Task: estimate the SevenNet-l3i5 (machine-learned potential) result for Ge<sub>2</sub>ZrNbO<sub>6</sub> (P4/mmm).
Answer: unit cell volume (10 atoms) 138.5 Å³

Q: What does DFT (r2SCAN) give for BaAs2P (C2/m)?
A: The unit cell volume is 434.8 Å³ and the number of atoms in the cell is 16.

Q: What does DFT (PBEsol) give for hexagonal NbB<sub>2</sub>?
A: The unit cell volume (Z = 1) is 27.22 Å³.

Task: estimate the DFT (PBEsol) result for GaTiO<sub>3</sub> (R3c).
Answer: unit cell volume (hexagonal axes, Z = 6) 304.6 Å³ and volume per atom 10.15 Å³

Task: estimate the DFT (LDA) result for rock-salt CaTe (Fm-3m).
Answer: unit cell volume (Z = 4) 240.0 Å³

Task: estimate the DFT (r2SCAN) result for Sr2Ni15Cu2 (R-3m).
Answer: unit cell volume (hexagonal axes) 735.9 Å³ and number of formula units Z 3

Q: What does MACE-MPA-0 (machine-learned potential) give for ZrHfGe<sub>2</sub>As<sub>2</sub> (P4mm)?
A: The unit cell volume (6 atoms) is 111.1 Å³.

Q: What does DFT (PBE) give for Ti<sub>3</sub>Nb<sub>2</sub>N<sub>5</sub> (Immm)?
A: The unit cell volume (20 atoms) is 201.8 Å³.

Task: estimate the r²SCAN+rVV10 result for IrLi<sub>2</sub>C (P6/mmm).
Answer: unit cell volume (4 atoms) 48.84 Å³

Q: What does optB86b-vdW give for Ni<sub>3</sub>La<sub>4</sub>O<sub>10</sub> (Cmce)?
A: The unit cell volume is 814.6 Å³, the number of atoms in the cell is 68 and the volume per atom is 11.98 Å³.

Task: estimate the r²SCAN+U result for IrFeYO<sub>6</sub> (P312).
Answer: unit cell volume (9 atoms) 110.5 Å³ and volume per atom 12.28 Å³

Task: estimate the SevenNet-l3i5 (machine-learned potential) result for CoNbGe (Pnma).
Answer: unit cell volume (Z = 4) 171.6 Å³